Simulation summary

When GdAl3C3 (space group P63/mmc) is calculated with r2SCAN, the enthalpy of formation is -0.4 eV atom⁻¹.

When an isolated Cu impurity in hcp rhenium is calculated with r2SCAN (remark: it replaces Re), the ΔH_sol (elemental solute reference) is 0.69 eV, the solution energy at the solubility limit is 0.69 eV, the relaxation volume ΔV_rel is -2.5 Å³ per solute atom and the strongest solute–vacancy binding energy among neighboring sites is 0.07 eV.

We ran MACE-MPA-0 (machine-learned potential) on MnCoPtNi (space group Pmmm) and found that its Hill shear modulus is 105.4 GPa, its Hill Young's modulus EH is 268.6 GPa, its isotropic Poisson ratio (VRH) is 0.274, its polycrystalline P-wave velocity is 5.340 km/s, its S-wave velocity of the polycrystalline material is 2.980 km/s and its Debye temperature from elastic constants is 421.7 K.

We ran r²SCAN+rVV10 on InGa3O6 (space group Cm) and found that its crystallographic density Dx is 6.11 g/cm^3, its signed distance to the hull of all other phases (positive above) is 102 meV per atom and its cohesive energy per atom is 4.87 eV atom⁻¹.

When zinc selenide (space group R3m, rhombohedral) is calculated with r2SCAN, the electronic dielectric constant is 6.37, the phonon contribution to the static permittivity is 3.03, the optical index n is 2.52, the optical anisotropy Δn is 0.006, the sub-bandgap reflectance is 0.187 and the clamped-ion polarisability is 6.97 Å³ per formula unit. Experimentally, ZnSe (F-43m) has an electronic permittivity of 6. Experimentally, ZnSe (zincblende, F-43m) has a refractive index of 2.66 (wavelength within 546-633 nm).

When an O_S center in tungstenite (tungsten disulfide) (space group P6₃/mmc, hexagonal) (in the growth environment that most promotes this defect) is calculated with r²SCAN+rVV10 with HSE06 band edges, the defect formation energy at mid-gap is 0.46 eV.

When AgMg₂InS₄ (space group I-42m, tetragonal) is calculated with r2SCAN, the Fröhlich polaron constant α of conduction electrons is 0.655, the electron polaron binding energy is 28 meV, the effective mass of the electron polaron is 0.27 m_0, the hole polaron coupling constant (Froehlich alpha) is 1.53 and the stabilisation energy of the hole polaron is 66 meV.

We ran r2SCAN on Ag2AuAlF6 (space group C2/m) (at 300 K) and found that its lattice thermal conductivity is 1.6 W m-1 K-1, its isotopically pure lattice thermal conductivity is 1.6 W m-1 K-1, its lattice contribution to the thermal conductivity with 100 nm grains is 1.4 W m-1 K-1, its lattice thermal diffusivity (D_lat) is 0.59 mm²/s, its CV is 2.61 MJ/(m³ K) and its specific-heat-weighted anharmonic phonon linewidth in percent of frequency is 6.2.

When Mg₅Ni (space group Pmma, orthorhombic) is calculated with r2SCAN, the real part of the dielectric function at 633 nm is -19 and the dielectric loss factor ε″ at 633 nm wavelength is 22.

We ran r2SCAN on CaMgZn2O4 (space group Pmn21) and found that its max. k_t² is 16.6 %, its maximum longitudinal piezoelectric coefficient d33 is 24.5 pC/N, its e33,max is 1.49 C m⁻², its largest transverse piezoelectric stress coefficient e31,f of a film clamped in plane is 1.63 C m⁻², its maximum piezoelectric voltage constant g33 is 195.8 mV m/N and its maximum energy harvesting figure of merit e31,f²/ε is 29.9 GPa.

When a neutral V_Zn center in ZnBeS₂ (space group Pna2₁, orthorhombic) (under zinc-rich conditions) is calculated with r2SCAN, the energy of formation is 4.8 eV.

When CuAu₂ (space group C2/m, monoclinic) is calculated with r2SCAN, the interband imaginary permittivity ε″ at 3 eV is 6.9 and the interband imaginary permittivity ε″ at 5 eV is 4.9.

We ran r2SCAN on La₂Ir₃Ge₅ (space group Ibam, orthorhombic) and found that its stiffness matrix element C11 is 235 GPa, its stiffness matrix element C12 is 102 GPa, its stiffness matrix element C13 is 107 GPa, its stiffness matrix element C22 is 237 GPa, its stiffness matrix element C23 is 94.9 GPa and its stiffness matrix element C33 is 194 GPa.

When C₁₀H₄Cl₄N₂O₂ (space group C2/c, monoclinic) is calculated with r²SCAN+rVV10, the convex hull distance ΔE_hull is 247 meV per atom, the cohesive energy per atom is 5.05 eV atom⁻¹ and the crystallographic density Dx is 1.88 g/cm^3.

When the (11-23) facet of MgPd₆Al₈ (space group R-3, rhombohedral) is calculated with r2SCAN, the surface energy is 1.3 J m-2.

We ran r2SCAN on Hf₂Fe₂Ge₂C (space group C2/m, monoclinic) and found that its N(EF) with SOC is 0.27 per eV per atom.

We ran r2SCAN on the (1 0 0) facet of Mg(NO₃)₃ (space group Cc, monoclinic) (terminated by O over N) and found that its vacuum work function is 8.0 eV.

We ran r²SCAN+rVV10, with independent particles on AcHg₂In (space group Cmcm, orthorhombic) and found that its extinction coefficient k of the film at 365 nm is 2.60 and its real part of the film's complex refractive index at 365 nm is 1.77.

When Ni₂Ge₃O₈ (space group Cmce, orthorhombic) (transition: Néel) is calculated with HSE06 fit to orders, the Curie-Weiss temperature from HSE06 energy mapping is -7 K.

We ran r2SCAN on Ag₆ZnGa₈ (space group R-3, rhombohedral) and found that its volume-normalized absorption cross section of a small nanosphere in water (400–700 nm) is 9.4 μm²/μm³ and its volume-normalized absorption cross section of a small nanosphere in water (700–1350 nm) is 2.7 μm²/μm³.

We ran PBEsol on MoNbAl₆ (space group Cmmm, orthorhombic) and found that its enthalpy of formation is -0.3 eV atom⁻¹.

When Y₂Pd₂Sn (space group Cmmm, orthorhombic) is calculated with r2SCAN, the average Bader volume per Y atom is 15.9 Å³, the average Bader volume per Pd atom is 23.4 Å³ and the average Bader volume per Sn atom is 32.6 Å³.

We ran r2SCAN on LaMgPt (space group P-62m, hexagonal) and found that its magnitude of e²qQ/h at the Mg site is 4.14 MHz and its highest Mg NQR frequency is 1.23 MHz.

When ZnGaAlTe3Se (space group P1) is calculated with r2SCAN (remark: signs depend on the cell's orientation), the second-order nonlinear coefficient d14 is -54.4 pm/V, the second-order nonlinear coefficient d32 is -13.1 pm/V, the second-order nonlinear coefficient d22 is -6.23 pm/V, the second-order nonlinear coefficient d23 is -5.03 pm/V, the second-order nonlinear coefficient d12 is -4.09 pm/V and the second-order nonlinear coefficient d31 is 4.09 pm/V.